DFT results

Au2IBr (C2/m) by r2SCAN+rVV10 → net magnetic moment 0.00 μB/formula unit
niobium chromium selenide (NbCrSe2) (P-6m2) by RPBE (remark: not the ground state) → magnetic moment 4.21 μB/formula unit
CrSF (Imma) by PBE → total spin moment 3.0 μB per formula unit
Sr3SiO (Pnma) by r2SCAN+rVV10 → total magnetization per formula unit 0.00 μ_B